Calculated properties

CaGeMg in #194, at the lattice parameters of CaZnGe
functional: GAM
remark: doubtful: it relaxed to a cell whose proportions differ from the given one's by over 8%
theoretical band gap: 0.00 eV

O₁₂Sb₆W in #148
functional: AM05
theoretical band gap: 2.27 eV

C₅K₂N₈O₉ in #2
functional: HSE06
theoretical band gap: 3.60 eV

Ag₅F₈Li in #5
functional: r²SCAN
theoretical band gap: 0.44 eV

BiLiRb₂ in #63, ε_biax = +1% in the (001) plane
functional: HSE06
theoretical band gap: 0.77 eV

CaCr2Se4 in P2/m
functional: HSE06
theoretical band gap: 1.01 eV

As₂Cd in #98
functional: HSE06
theoretical band gap: 0.92 eV
measured: band gap 1.0 eV (298 K)

HfNbO4 in Cmmm
functional: HSE06
theoretical band gap: 1.51 eV